Calculated properties

Q: What does revTPSS give for trigonal ScAcTeO₆ (P312, no. 149)?
A: The unit cell volume is 134.1 Å³ and the number of formula units Z is 1.

Task: estimate the r²SCANh result for Lu15AlO16Se8 (Cm).
Answer: unit cell volume 1281 Å³ and number of formula units Z 2

Q: What does DFT (r2SCAN) give for monoclinic Cr₃Rb₂Se₄ (Cm, no. 8)?
A: The unit cell volume (Z = 2) is 511.9 Å³.

Task: estimate the MACE-MPA-0+D3(BJ) (machine-learned potential) result for tetragonal Al₂YScN₄ (P4mm, no. 99).
Answer: unit cell volume 87.94 Å³ and number of atoms in the cell 8

Task: estimate the PET-OMAD-S (machine-learned potential) result for tetragonal PbCdTe₂ (P4̄m2, no. 115).
Answer: unit cell volume 160.4 Å³ and number of atoms in the cell 4

Task: estimate the B3LYP result for orthorhombic HgBaS₂ (Pmc2₁, no. 26).
Answer: unit cell volume 483.4 Å³ and number of formula units Z 4

Task: estimate the DFT (r2SCAN) result for tetragonal BeCuSe₂ (I4̄2d, no. 122).
Answer: unit cell volume 299.4 Å³, number of atoms in the cell 16 and volume per atom 18.71 Å³

Q: What does DFT (r2SCAN) give for monoclinic PtRhTi₂ (C2/m, no. 12)?
A: The unit cell volume (Z = 4) is 241.1 Å³.